Simulation summary

Q: What does r2SCAN+rVV10 give for Ba<sub>2</sub>SrPd (Immm)?
A: The elastic modulus c<sub>44</sub> is 8.6 GPa, the elastic modulus c<sub>55</sub> is 5.9 GPa and the elastic modulus c<sub>66</sub> is 9.9 GPa.